Calculated properties

Ce3Ag4Sn4 (space group Immm) / r2SCAN / net magnetic moment 0.00 μB per formula unit
NbCuSi (space group P4/nmm) / r2SCAN / net magnetic moment 0.00 μB per formula unit
Nb2GeB3 (space group Cmcm) / r2SCAN / net magnetic moment 0.00 μB per formula unit
Al1 Au1 Mn2 (space group P4/mmm) / LDA (remark: another spin order may be lower) / net magnetic moment 5.17 μB per formula unit
LiMgNb3O9 (space group Cc) / r2SCAN / net magnetic moment 0.00 μB per formula unit
Hf1 Sn1 Te6 V1 (space group P3m1) / optB88-vdW (remark: another spin order may be lower) / net magnetic moment 1.40 μB per formula unit
Ti2In5 (space group P4/mbm) / r²SCAN+rVV10 / net magnetic moment 0.00 μB per formula unit
Au1 Pd1 Pt4 (space group C2/m) / PBEsol / net magnetic moment 0.00 μB per formula unit
YB6C2 (space group Cmmm) / r2SCAN / net magnetic moment 0.00 μB per formula unit
Cu5IrCl12 (space group C2/m) / r²SCAN+U+rVV10 / net magnetic moment 4.00 μB per formula unit
La2 Mn2 O10 Sr5 (space group I4/mmm) / r²SCAN+U (remark: the magnetic order is undecided) / net magnetic moment 8.00 μB per formula unit
Co3 Fe2 (space group R-3m) / LDA / net magnetic moment 10.01 μB per formula unit
B2 ZrCo (space group Pm-3m) / LDA / net magnetic moment 0.18 μB per formula unit
Co1 Ge2 O8 Rb6 (space group P-1) / PBE+U (remark: another spin order may be lower) / net magnetic moment 2.99 μB per formula unit
As1 Bi1 (space group R3m) / r²SCAN+rVV10 / net magnetic moment 0.00 μB per formula unit
Al6B (space group Cmcm) / r2SCAN / net magnetic moment 0.00 μB per formula unit
rock-salt EuTe / revPBE+D3 / net magnetic moment 6.99 μB per formula unit
Co2Ni3Al2 (space group C2/m) / WC (remark: another spin order may be lower) / net magnetic moment 3.10 μB per formula unit
Br2 O1 Rb4 (space group I4/mmm) / r²SCAN+rVV10 / net magnetic moment 0.00 μB per formula unit
Fe5 Pd2 Pt3 (space group P4/mmm) / MGGAC (remark: another spin order may be lower) / net magnetic moment 17.47 μB per formula unit
CsLiCoF4 (space group P4/mmm) / PBE (remark: not the ground state) / net magnetic moment 3.00 μB per formula unit
Ti2CH2 (space group P3m1) / optB86b-vdW / net magnetic moment 0.00 μB per formula unit
Cu1 Ga1 O2 (space group P-4m2) / r2SCAN / net magnetic moment 0.00 μB per formula unit
Ge1 In3 O6 (space group Cmc21) / r2SCAN / net magnetic moment 0.00 μB per formula unit
Tl3MnCl5 (space group I4/mcm) / PBEsol+SOC (remark: other calculations of this phase find no net moment) / net magnetic moment 5.00 μB per formula unit
Bi1 Li1 Sr1 Te1 (space group P4/nmm) / r²SCAN+rVV10 / net magnetic moment 0.00 μB per formula unit
O3 W1 (space group Pnma) / r²SCAN+rVV10 / net magnetic moment 0.00 μB per formula unit
CoNi8 (space group I4/mmm) / r2SCAN / net magnetic moment 7.77 μB per formula unit
NbFe2Au8 (space group C2/m) / HSE06 (remark: another spin order may be lower) / net magnetic moment 6.00 μB per formula unit
Bi1 Cd1 Cl1 O2 (space group P21/m) / HSE06 / net magnetic moment 0.00 μB per formula unit
Ni7Co (space group R-3m) / BEEF-vdW (remark: another spin order may be lower) / net magnetic moment 5.78 μB per formula unit
O4 Ra1 Zn3 (space group P2/c) / r²SCAN+rVV10 / net magnetic moment 0.00 μB per formula unit